Calculated properties

Calculations on interstitial P in In7GaP8 (F-43m) with HSE06 hybrid DFT yield a (+/0) level relative to the valence band maximum of 0.84 eV, a (+/0) level's depth below the conduction band minimum of 0.57 eV, a (0/-) level relative to the valence band maximum of 1.35 eV and a (0/-) level's depth below the conduction band minimum of 0.06 eV.

With r²SCAN with HSE06 band edges, we obtain for dysprosium at the cadmium position in orthorhombic Cd2O3Zn (Imm2, orthorhombic) (remark: further charges may be stable; Its formation energy is below zero at every Fermi level, so either the crystal takes up this defect in bulk, or a competing phase that would limit it isn't listed; 4f levels left out) a (+/0) level relative to the valence band maximum of 1.25 eV and a (+/0) level's depth below the conduction band minimum of 0.01 eV.

Calculations on sulfur at the phosphorus position in monoclinic Ag3P11 (Cm, monoclinic) (2a (0.81, 0, 0.04)) with HSE06 hybrid DFT (remark: further charges may be stable) yield a (+/-) level relative to the valence band maximum of 1.03 eV and a (+/-) level's depth below the conduction band minimum of 0.41 eV.

With HSE06 hybrid DFT, we obtain for oxygen at the fluorine position in orthorhombic BaF4Mg (Cmc2_1, orthorhombic) (4a (0, 0.48, 0.35)) a (2+/+) level relative to the valence band maximum of 0.32 eV, a (2+/+) level's depth below the conduction band minimum of 9.00 eV, a (+/0) level relative to the valence band maximum of 2.01 eV, a (+/0) level's depth below the conduction band minimum of 7.31 eV, a (0/-) level relative to the valence band maximum of 4.37 eV and a (0/-) level's depth below the conduction band minimum of 4.94 eV.

With HSE06 hybrid DFT, we obtain for a nitrogen vacancy in cation-ordered wurtzite N4WZn3 (2a (0, 0.14, 0.62)) (remark: further charges may be stable) a (-/2-) level relative to the valence band maximum of 3.36 eV and a (-/2-) level's depth below the conduction band minimum of 0.48 eV.

With HSE06 hybrid DFT, we obtain for a cadmium antisite on the tin site in rhombohedral CdF6Sn (R-3, rhombohedral) a (-/2-) level relative to the valence band maximum of 3.10 eV and a (-/2-) level's depth below the conduction band minimum of 3.15 eV.

Calculations on Pb on Bi's site in AgBiS2 (R-3m) with r²SCAN with HSE06 band edges yield a (0/-) level relative to the valence band maximum of 0.00 eV and a (0/-) level's depth below the conduction band minimum of 1.11 eV.

Calculations on lithium at the magnesium position in tetragonal As4CdMgSi2 (I-4, tetragonal) with r²SCAN with HSE06 band edges yield a (0/-) level relative to the valence band maximum of 0.03 eV and a (0/-) level's depth below the conduction band minimum of 1.85 eV.